Calculated properties

trigonal MgZn₂Se₂Te (P3m1, No. 156) / rMS-RPBEl / conventional cell volume (Z = 1): 160.3 Å³
orthorhombic BaSrPt₂Sb₆ (Amm2, No. 38) / MACE-MPA-0 (machine-learned potential) / cell volume V: 565.7 Å³ / number of formula units Z: 2
cubic HoN (Fm-3m, No. 225) / r²SCAN0 / unit cell volume: 113.4 Å³ / number of formula units Z: 4 / volume per atom: 14.17 Å³
tetragonal PdCuGa₂ (P4/mmm, No. 123) / SevenNet-l3i5 (machine-learned potential) / conventional cell volume (Z = 1): 58.50 Å³
Si6C3Sn2Ge (Cm) / DFT (PBE) / unit-cell volume (24 atoms): 422.3 Å³
tetragonal CdAu₂F₈ (P4/mcc, No. 124) / r2SCAN meta-GGA / unit cell volume (Z = 2): 341.7 Å³ / volume per atom: 15.53 Å³
TiMn4Mo5 (P4/mmm) / DFT (PBEsol) / conventional cell volume (Z = 1): 134.2 Å³
trigonal Zn₃HfRh₈ (P3m1, No. 156) / DFT (PBEsol) / volume of the unit cell (12 atoms): 180.3 Å³
CsNa2Si17 (Fd-3m) / r2SCAN meta-GGA / unit-cell volume: 3224 Å³ / number of formula units Z: 8
hexagonal Y₂ScGa₆ (P6/mmm, No. 191) / LAK / cell volume V: 187.2 Å³ / number of atoms in the cell: 9 / volume per atom: 20.80 Å³
orthorhombic LaIn (Cmcm, No. 63) / r2SCAN meta-GGA / volume of the unit cell: 266.6 Å³ / number of formula units Z: 4
trigonal NbWVO₉ (P3m1, No. 156) / HSE06 hybrid DFT / unit cell volume: 166.9 Å³ / number of formula units Z: 1 / volume per atom: 13.91 Å³
Ti2ZnN (Cmcm) / PET-OMat-S (machine-learned potential) / unit cell volume (Z = 4): 205.1 Å³
rhombohedral Mn₃CoNi₂ (R32, No. 155) / r2SCAN meta-GGA / unit cell volume (hexagonal axes, Z = 3): 219.2 Å³
monoclinic ordered MgTe₀.₇₅S₀.₂₅ (Cm, No. 8) / PET-MAD-S 1.6 (machine-learned potential) / cell volume V (16 atoms): 489.6 Å³ / volume per atom: 30.60 Å³
hexagonal Eu₂Zn₂SiGe (P-6m2, No. 187) / mBEEF / unit cell volume: 134.6 Å³ / number of formula units Z: 1